Computed values

[r²SCAN] chalcopyrite TlAgTe2: ρ = 6.67 g/cc, energy above the lowest-energy combination of other phases = 30 meV atom⁻¹, E_coh per atom = 2.54 eV per atom, N(EF) = 0.006 per eV per atom
[r2SCAN+rVV10] orthorhombic KCuSc2Se4 in Cmcm, orthorhombic: ρ = 4.66 g/cc, E_coh per atom = 4.62 eV per atom
[r²SCAN] P2TeO4F6 in Fdd2: ρ = 2.78 g/cc, energy above the lowest-energy combination of other phases = -8 meV atom⁻¹, E_coh per atom = 4.32 eV per atom
[r²SCAN] tetragonal Ta3Os2C3 in I4/mmm, tetragonal, nonmagnetic calculation: ρ = 16.57 g/cc, E_coh per atom = 8.27 eV per atom, N(EF) = 0.377 per eV per atom
[r²SCAN] rhombohedral yttrium borate in R-3c, rhombohedral: ρ = 4.13 g/cc, E_coh per atom = 7.11 eV per atom
[r²SCAN] LaBiO3 in P3m1: ρ = 8.13 g/cc, E_coh per atom = 5.42 eV per atom
[r2SCAN+U] monoclinic Rb2Co2O5 in C2/c, monoclinic: ρ = 4.02 g/cc
[r2SCAN+rVV10] monoclinic RbAuI3 in C2/m, monoclinic: ρ = 5.54 g/cc, energy above the lowest-energy combination of other phases = -10 meV atom⁻¹, E_coh per atom = 2.55 eV per atom
[r²SCAN] LiCaSb in Pnma: ρ = 3.80 g/cc, energy above the lowest-energy combination of other phases = -85 meV atom⁻¹, E_coh per atom = 3.18 eV per atom
[PBE] Ta3IrB6 in Pmmn: ρ = 13.48 g/cc, E_coh per atom = 7.53 eV per atom, N(EF) = 0.25 per eV per atom
[r²SCAN] rhombohedral Mo2TcC in R-3m, rhombohedral: ρ = 9.64 g/cc, E_coh per atom = 6.23 eV per atom, N(EF) = 0.692 per eV per atom
[r2SCAN+U] PbMnO(BO3) in Pnma: ρ = 6.40 g/cc, energy above the lowest-energy combination of other phases = -29 meV atom⁻¹
[r²SCAN] trigonal Co3Si2O5(OH)4 in P31m, trigonal: ρ = 3.51 g/cc, energy above the lowest-energy combination of other phases = 15 meV atom⁻¹, E_coh per atom = 4.98 eV per atom
[r2SCAN+U] orthorhombic CsKMn3Al2O9 in Cmcm, orthorhombic: ρ = 4.26 g/cc
[r²SCAN] hexagonal Lu3Ru9Be2B4 in P6/mmm, hexagonal: ρ = 10.42 g/cc, E_coh per atom = 6.08 eV per atom, N(EF) = 0.81 per eV per atom
[r²SCAN] RbCu2S2 in I4/m: ρ = 4.23 g/cc, energy above the lowest-energy combination of other phases = 73 meV atom⁻¹, E_coh per atom = 3.52 eV per atom, N(EF) = 0.65 per eV per atom